| crystal | symmetry | system | theory | remark | result | experiment |
|---|---|---|---|---|---|---|
| dashkovaite (magnesium formate dihydrate) (C2H6MgO6) | - | - | r2SCAN+rVV10 | - | vibrational entropy (50 K) 15 J/(mol K); vibrational entropy (100 K) 54 J/(mol K); vibrational entropy (200 K) 134 J/(mol K); vibrational entropy (298 K) 200 J/(mol K); vibrational entropy (600 K) 352 J/(mol K); vibrational entropy (1000 K) 495 J/(mol K) | - |
| BeCdSn2P4 | I-4 | - | r2SCAN | - | isochoric heat capacity (50 K) 45.6 J/(mol K); isochoric heat capacity (100 K) 91.2 J/(mol K); isochoric heat capacity (200 K) 149.6 J/(mol K); isochoric heat capacity (298 K) 172.8 J/(mol K); isochoric heat capacity (600 K) 192.0 J/(mol K); isochoric heat capacity (1000 K) 196.8 J/(mol K) | - |
| alpha-OsP4 | P21/c | - | PBEsol | - | lowest optical phonon at the zone centre (negative if imaginary) 144.3 cm⁻¹; mean linear thermal expansion coefficient at 300 K 4.723 10⁻⁶/K; mean Grüneisen parameter at 300 K 1.178; heat capacity at constant pressure at 300 K 101.05 J/(mol K); entropy at 298.15 K 96.10 J/(mol K) | - |
| BaSnF6 | R-3 | element: Sn | r2SCAN, harmonic, at constant volume | - | harmonic heat capacity at 298 K by r2SCAN 170.4 J/(mol K) | - |
| ε-cobalt monosilicide | - | double counting: fixed, bands: r2scan, kelvin: 600 | r2SCAN+DMFT at 600 K with a fixed double counting, paramagnetic | - | paramagnet's gap by DMFT 0.0 eV; mass enhancement by DMFT 1.30; electronic heat capacity coefficient γ by DMFT, per formula unit 0.9 mJ/(mol K²); paramagnet's largest lasting local moment along one axis by DMFT 0.10 μB | CoSi (P213): Sommerfeld coefficient = 1.3 mJ/(mol K²) |
| SiSeS | Ima2 | - | r2SCAN+rVV10 | - | isochoric heat capacity (50 K) 21.0 J/(mol K); isochoric heat capacity (100 K) 36.0 J/(mol K); isochoric heat capacity (200 K) 54.6 J/(mol K); isochoric heat capacity (298 K) 63.3 J/(mol K); isochoric heat capacity (600 K) 71.4 J/(mol K); isochoric heat capacity (1000 K) 73.5 J/(mol K) | - |
| K3AuSn4 | Pmmn | - | r2SCAN | - | vibrational entropy (50 K) 88.8 J/(mol K); vibrational entropy (100 K) 190.4 J/(mol K); vibrational entropy (200 K) 316.8 J/(mol K); vibrational entropy (298 K) 394.4 J/(mol K); vibrational entropy (600 K) 532.0 J/(mol K); vibrational entropy (1000 K) 633.6 J/(mol K) | - |
| Fe5Ge | Cmmm | - | r2SCAN | - | energy above hull 30 meV/atom; cohesive energy 4.57 eV/atom; states at Fermi level 0.54 per eV per atom; unenhanced Sommerfeld coefficient 7.68 mJ/(mol K²); density 8.05 g/cm³ | - |
| ZnMn3F8 | C222 | - | r2SCAN+U | - | isochoric heat capacity (50 K) 53 J/(mol K); isochoric heat capacity (100 K) 132 J/(mol K); isochoric heat capacity (200 K) 227 J/(mol K); isochoric heat capacity (298 K) 262 J/(mol K); isochoric heat capacity (600 K) 289 J/(mol K); isochoric heat capacity (1000 K) 295 J/(mol K) | - |
| Ba8RhCu2 | C2/m | - | r2SCAN+rVV10 | - | energy above hull 60 meV/atom; cohesive energy 2.93 eV/atom; states at Fermi level 0.60 per eV per atom; unenhanced Sommerfeld coefficient 15.6 mJ/(mol K²); density 4.16 g/cm³ | - |
| Sr2RhPd3Sb4 | P-4m2 | - | r2SCAN | - | energy above hull 26 meV/atom; cohesive energy 3.95 eV/atom; states at Fermi level 0.51 per eV per atom; unenhanced Sommerfeld coefficient 11.9 mJ/(mol K²); density 7.75 g/cm³; formation energy with spin-orbit coupling -0.795 eV/atom | - |
| Y3FePd12 | P4/mmm | - | r2SCAN | - | energy above hull 19 meV/atom; cohesive energy 4.82 eV/atom; states at Fermi level 0.49 per eV per atom; unenhanced Sommerfeld coefficient 18.4 mJ/(mol K²); density 10.07 g/cm³ | - |
| CoIr | C2/m | - | r2SCAN | - | energy above hull 59 meV/atom; cohesive energy 5.87 eV/atom; states at Fermi level 1.01 per eV per atom; unenhanced Sommerfeld coefficient 4.76 mJ/(mol K²); density 16.49 g/cm³; formation energy with spin-orbit coupling 0.051 eV/atom | - |
| CuAuIn2Te4 | I-42m | - | r2SCAN+rVV10 | - | vibrational entropy (50 K) 82.4 J/(mol K); vibrational entropy (100 K) 173.6 J/(mol K); vibrational entropy (200 K) 295.2 J/(mol K); vibrational entropy (298 K) 371.2 J/(mol K); vibrational entropy (600 K) 508.8 J/(mol K); vibrational entropy (1000 K) 610.4 J/(mol K) | - |
| a-Si–P–Al–O (25.9 at.% Si, 4.9 at.% P, 2 at.% Al and 67.2 at.% O) | - | - | r2SCAN+rVV10 | a learned potential made the glass; the cells have voids | vibrational entropy at 300 K 1.68 k_B per atom; zero-point energy 105 meV/atom | - |
| Hf6CoSe2 | P-62m | - | PBEsol+DMFT | - | electronic heat capacity coefficient γ 11.565 mJ/(mol K²) | - |